Computed values

- rhombohedral Rb$_{2}$GaNp$_{3}$O$_{12}$ (R-3m): r²SCAN states at Fermi level with spin-orbit coupling 0.52 per eV per atom